Calculated properties

trigonal BaSi2 was studied in DFT-r2SCAN, where its room-temperature resistivity equals 32.0 μΩ-cm.